Crystal	Symmetry	Functional	Remark	Result
Cu3Ni	Pm-3m	PBEsol	-	cell volume V (4 atoms) 44.21 Å³
GaIn₅Sb₃As₃	No. 8	MACE-MPA-0 (machine-learned potential)	-	cell volume V (24 atoms) 765.1 Å³
SnZrSr₂O₆	No. 87	r²SCAN	-	cell volume V 272.9 Å³; number of atoms in the cell 20
MgLiN	No. 62	PBEsol	-	cell volume V 124.2 Å³; number of formula units Z 4
Sc₃YC₂	No. 166	r²SCAN	-	cell volume V (hexagonal axes) 687.8 Å³; number of formula units Z 6; volume per atom 19.11 Å³
SnPt₄U	No. 216	r²SCAN	-	cell volume V 442.3 Å³; number of atoms in the cell 24
Co₂RuScC	No. 123	r2SCAN+rVV10	-	cell volume V (Z = 1) 58.71 Å³; volume per atom 11.74 Å³
Ga₅P₃Se₃	No. 25	MACE-MPA-0 (machine-learned potential)	-	cell volume V 254.1 Å³; number of formula units Z 1
AuKSe	No. 63	LDA	doubtful: it relaxed to a cell whose proportions differ from the given one's by over 8%	cell volume V 322.8 Å³; number of formula units Z 4
NaS	No. 221	PBE	-	cell volume V 39.37 Å³; number of atoms in the cell 2
Al9CrO12(BO3)2	P1	r2SCAN+U	-	cell volume V 332.4 Å³; number of formula units Z 1
Ge	No. 223	MACE-MPA-0 (machine-learned potential)	-	cell volume V 159.5 Å³; number of atoms in the cell 8
Al₃Cu₂	No. 164	TM	-	cell volume V 71.69 Å³; number of atoms in the cell 5; volume per atom 14.34 Å³
MoWTaP₃	No. 38	optB88-vdW	-	cell volume V (12 atoms) 183.2 Å³
TlLu₂F₇	No. 65	HSE06	-	cell volume V 335.6 Å³; number of atoms in the cell 20
Ga₇Sb₃As₄	No. 160	PBEsol	-	cell volume V (hexagonal axes, Z = 3) 1057 Å³
Mg3Si6As8	P4332	r²SCAN	-	cell volume V 1584 Å³; number of atoms in the cell 68
Al₃As₂Sb	No. 119	PET-OMat-S+D3(BJ) (machine-learned potential)	-	cell volume V 297.5 Å³; number of atoms in the cell 12; volume per atom 24.79 Å³
Ti₂W₂S₃Te₅	No. 156	rVV10	-	cell volume V 288.0 Å³; number of formula units Z 1
BeSc₃C₄	No. 71	PBEsol	-	cell volume V 171.5 Å³; number of formula units Z 2
Ni₄LiO₈	No. 12	r2SCAN+U	-	cell volume V (Z = 2) 264.7 Å³
Cu₂Sc₃Y	No. 123	r²SCAN	-	cell volume V (Z = 1) 125.4 Å³
CH₄N₂Te	No. 62	rVV10	-	cell volume V (32 atoms) 438.1 Å³
Al₃Au₄Zr₂	No. 64	r²SCAN	-	cell volume V 641.9 Å³; number of atoms in the cell 36; volume per atom 17.83 Å³
Al₂Zn₃Ni₅	No. 12	r²SCAN	-	cell volume V (20 atoms) 233.0 Å³
rocksalt SnAs	-	r²SCAN	-	cell volume V 189.4 Å³; number of atoms in the cell 8
LaAsO₄	No. 141	HISS	-	cell volume V 355.1 Å³; number of atoms in the cell 24; volume per atom 14.80 Å³
Ag2CdSnSTe3	Cm	HSE12s	-	cell volume V (16 atoms) 504.6 Å³; volume per atom 31.54 Å³
IrB	P63/mmc	r²SCAN	-	cell volume V 87.52 Å³; number of atoms in the cell 8
Pb5S2Se3	I4/mmm	PET-MAD-S 1.6 (machine-learned potential)	-	cell volume V (20 atoms) 568.9 Å³; volume per atom 28.44 Å³
Cs2TeO3	P-3	PBE	-	cell volume V (12 atoms) 337.8 Å³
V₃Ba₂O₉	No. 4	HSEsol	-	cell volume V 405.8 Å³; number of atoms in the cell 28; volume per atom 14.49 Å³